Simulation summary

When Nd5O4(TeO3)2Cl3 in C2/m, monoclinic is calculated with DFT (r2SCAN), the electron Fröhlich coupling constant is 5.00, the polaron binding energy E_pol (electron) is 202 meV and the effective longitudinal optical phonon frequency is 36 meV. We ran DFT (r2SCAN) on ordered Hf0.5Ti0.5O2 in P-1, triclinic and found that its electron Fröhlich coupling constant is 4.63, its hole Fröhlich parameter αh is 2.78, its E_bind of the hole polaron is 239 meV, its m_pol (holes) is 3.7 m_e and its effective longitudinal optical phonon frequency is 82 meV. When rock-salt barium telluride in Fm-3m, cubic is calculated with r2SCAN+rVV10 and r2SCAN, the electron Fröhlich coupling constant is 1.72, the polaron binding energy E_pol (electron) is 31 meV, the electron polaron mass is 0.54 m_e, the hole Fröhlich parameter αh is 2.08, the E_bind of the hole polaron is 37 meV and the m_pol (holes) is 0.96 m_e. When bismuth niobate (BiNbO4) in C2/c, monoclinic is calculated with DFT (r2SCAN), the electron Fröhlich coupling constant is 3.03, the polaron binding energy E_pol (electron) is 187 meV, the hole Fröhlich parameter αh is 2.28, the E_bind of the hole polaron is 140 meV, the m_pol (holes) is 1.4 m_e and the effective longitudinal optical phonon frequency is 60 meV. When yttrium metaphosphate (YP3O9) in P21/m, monoclinic is calculated with DFT (r2SCAN), the electron Fröhlich coupling constant is 2.53, the polaron binding energy E_pol (electron) is 184 meV, the electron polaron mass is 0.92 m_e and the effective longitudinal optical phonon frequency is 70 meV. When BaZnGeSe4 in Ama2 is calculated with r2SCAN+rVV10 and r2SCAN, the electron Fröhlich coupling constant is 1.10, the polaron binding energy E_pol (electron) is 25 meV, the electron polaron mass is 0.50 m_e, the hole Fröhlich parameter αh is 1.77 and the E_bind of the hole polaron is 40 meV. We ran r2SCAN+rVV10 and r2SCAN on TlYSe2 in R-3m and found that its electron Fröhlich coupling constant is 2.29, its polaron binding energy E_pol (electron) is 48 meV, its electron polaron mass is 1.4 m_e, its hole Fröhlich parameter αh is 1.22, its E_bind of the hole polaron is 26 meV and its m_pol (holes) is 0.34 m_e. We ran DFT (r2SCAN) on yttrium scandium oxide (YSc3O6) in Ia-3, cubic and found that its electron Fröhlich coupling constant is 2.52, its polaron binding energy E_pol (electron) is 205 meV, its electron polaron mass is 1.8 m_e, its hole Fröhlich parameter αh is 5.29, its E_bind of the hole polaron is 450 meV and its effective longitudinal optical phonon frequency is 79 meV. When AgAsO4 in C2/c is calculated with DFT (r2SCAN), the electron Fröhlich coupling constant is 2.02, the polaron binding energy E_pol (electron) is 137 meV, the hole Fröhlich parameter αh is 2.21 and the E_bind of the hole polaron is 152 meV. When zinc indium sulfide (Zn2In2S5) in P63mc, hexagonal is calculated with r2SCAN+rVV10 and r2SCAN, the electron Fröhlich coupling constant is 0.477, the polaron binding energy E_pol (electron) is 16 meV and the electron polaron mass is 0.18 m_e. When cesium hexafluoroarsenate (CsAsF6) in R-3, rhombohedral is calculated with DFT (r2SCAN), the electron Fröhlich coupling constant is 6.70, the hole Fröhlich parameter αh is 42.2 and the effective longitudinal optical phonon frequency is 25 meV. When Tl6Si2O7 in P-3, trigonal is calculated with DFT (r2SCAN), the electron Fröhlich coupling constant is 2.16, the polaron binding energy E_pol (electron) is 68 meV, the electron polaron mass is 0.67 m_e and the effective longitudinal optical phonon frequency is 31 meV.